Simulation summary

crystal & space group & functional & unit cell volume [Å³] & number of atoms in the cell \\
\hline
tetragonal Si11 Sn1 & P-4m2 & GFN1-xTB (tight binding) & 272.2 & 12 \\